DFT results

We ran r²SCAN on the (100) surface of LaNi2As2 in P4/nmm (ending in LaNi2As2 over LaNi2As2) and found that its outer atoms move out from slab middle (La) is -0.10 Å.

When the (110) surface of MnGa2O4 in Fd-3m (ending in half a plane of Ga over O) is calculated with r2SCAN+U, the outer atoms move out from slab middle (Ga) is -0.05 Å.

We ran r²SCAN on a (001) slab of orthorhombic Na₂Li₂B₂O₅ in Cmcm, orthorhombic (top layer a half layer of Na, then Li) and found that its outer atoms move out from slab middle (Na) is -0.22 Å.

When a (101̄1) slab of hexagonal HfMn₆Sn₆ in P6/mmm, hexagonal (top layer 2 Sn, then 3 Mn) is calculated with r²SCAN, the outer atoms move out from slab middle (Sn) is 0.05 Å.

When a (001) slab of tetragonal LuCu₂Si₂ in I4/mmm, tetragonal (top layer a half layer of Lu, then Si) is calculated with r²SCAN, the outer atoms move out from slab middle (Lu) is -0.37 Å.

We ran r2SCAN+U on a (001) slab of orthorhombic ZnFeAlO₄ in Imma, orthorhombic (top layer a half layer of Al₂O₄, then Zn) and found that its outer atoms move out from slab middle (Al) is -0.71 Å.

When a (010) slab of orthorhombic NaGaBr₄ in Pnma, orthorhombic (top layer a half layer of Br, then NaGaBr₂) is calculated with r2SCAN+rVV10, the outer atoms move out from slab middle (Br) is -0.18 Å.

When a (010) slab of orthorhombic PdO₂ in Pnnm, orthorhombic (top layer a half layer of O, then Pd, 2 O and Pd) is calculated with r²SCAN, the outer atoms move out from slab middle (O) is -0.04 Å.

We ran r2SCAN+rVV10 on a (011) slab of orthorhombic PbS in Pnma, orthorhombic (top layer Pb, then S) and found that its outer atoms move out from slab middle (Pb) is -0.28 Å.

We ran r²SCAN on a (101) slab of tetragonal Zr₂NbPd in P4/mmm, tetragonal (top layer a half layer of Nb, then Zr) and found that its outer atoms move out from slab middle (Nb) is -0.33 Å.

We ran r²SCAN on the (10-10) surface of Nd2Zn6Ge3 in P-62m (ending in Ge over Nd) and found that its outer atoms move out from slab middle (Ge) is 0.06 Å.

When a (100) slab of cubic HfTaFe₄ in F4̄3m, cubic (top layer a half layer of Hf, then 2 Fe) is calculated with r²SCAN, the outer atoms move out from slab middle (Hf) is -0.20 Å.

We ran r²SCAN on a (111) slab of rock-salt ScSe (top layer a half layer of Se, then Sc) and found that its outer atoms move out from slab middle (Se) is -0.04 Å.

When a (101̄1) slab of trigonal ScZr₂N₃ in P3̄m1, trigonal (top layer a half layer of N, then Zr, N and Sc) is calculated with r²SCAN, the outer atoms move out from slab middle (N) is -0.12 Å.

When a (0001) slab of trigonal BaMg₂Sb₂ in P3̄m1, trigonal (top layer Mg, then Sb) is calculated with r2SCAN+rVV10, the outer atoms move out from slab middle (Mg) is -0.23 Å.

When a (201) slab of tetragonal Er₂Pd₂In in P4/mbm, tetragonal (top layer Pd, then Er) is calculated with r²SCAN, the outer atoms move out from slab middle (Pd) is -0.19 Å.

We ran r²SCAN on a (100) slab of orthorhombic Ca₅MgIn₆ in Immm, orthorhombic (top layer Ca₅MgIn₆, then Ca₅MgIn₆) and found that its outer atoms move out from slab middle (Mg) is -0.08 Å.

We ran r2SCAN+rVV10 on a (0001) slab of rhombohedral Bi₂Se₂S in R3̄m, rhombohedral (top layer Se, then Bi) and found that its outer atoms move out from slab middle (Se) is -0.01 Å.

We ran r²SCAN on a (101) slab of orthorhombic BaCaV₂O₇ in Pnma, orthorhombic (top layer a half layer of O, then O, VO, O, BaVO₂, a half layer of O and O) and found that its outer atoms move out from slab middle (O) is -0.01 Å.

We ran r²SCAN on the (100) surface of ZrIr in Pm-3m (ending in half a plane of Ir over Zr) and found that its outer atoms move out from slab middle (Ir) is -0.28 Å.

When a (101̄2) slab of hexagonal LaPdAs in P6₃/mmc, hexagonal (top layer PdAs, then 2 La) is calculated with r²SCAN, the outer atoms move out from slab middle (Pd) is -0.32 Å and the outer atoms move out from slab middle (As) is -0.16 Å.

When a (0001) slab of rhombohedral La₁₁Mn₃C₁₈ in R3̄, rhombohedral (top layer La, then La₉Mn₃C₁₈) is calculated with r²SCAN, the outer atoms move out from slab middle (La) is 0.32 Å.

When a (101̄) slab of monoclinic Ga(SO₄)F in C2/c, monoclinic (top layer O, then GaSO₂F) is calculated with r²SCAN, the outer atoms move out from slab middle (O) is 0.12 Å.

When a (111) slab of orthorhombic La₂Cu₃Ga in Fmmm, orthorhombic (top layer 2 Cu, then 2 La) is calculated with r²SCAN, the outer atoms move out from slab middle (Cu) is -0.27 Å.

When a (201̄) slab of monoclinic NbP₂ in C2/m, monoclinic (top layer P, then P and Nb) is calculated with r²SCAN, the outer atoms move out from slab middle (P) is -0.06 Å.

We ran r2SCAN+U on the (111) surface of ZnMo2O4 in Fd-3m (ending in half a plane of Mo over Zn) and found that its outer atoms move out from slab middle (Mo) is 0.10 Å.

We ran r²SCAN on a (010) slab of orthorhombic SrAu₃In₃ in Pmmn, orthorhombic (top layer a half layer of SrAuIn, then In) and found that its outer atoms move out from slab middle (Sr) is -0.44 Å, its outer atoms move out from slab middle (Au) is -0.28 Å and its outer atoms move out from slab middle (In) is -0.22 Å.

We ran r²SCAN on a (010) slab of triclinic Rb₄B₉S₉ in P1̄, triclinic (top layer Rb₃S, then S) and found that its outer atoms move out from slab middle (S) is -0.14 Å.

When a (110) slab of cubic InNbF₆ in Fm3̄m, cubic (top layer 2 F, then InNbF₂) is calculated with r²SCAN, the outer atoms move out from slab middle (F) is -0.21 Å.

When the (001) surface of CdZnS2 in P-4m2 (ending in half a plane of Zn over S) is calculated with r²SCAN, the outer atoms move out from slab middle (Zn) is -1.06 Å.

We ran r²SCAN on a (121̄) slab of triclinic MgZr₆N in P1̄, triclinic (top layer Zr, then MgZr₄N) and found that its outer atoms move out from slab middle (Zr) is -0.65 Å.

We ran r²SCAN on a (110) slab of γ′-TaCo₃ (top layer a half layer of Co, then TaCo) and found that its outer atoms move out from slab middle (Co) is -0.20 Å.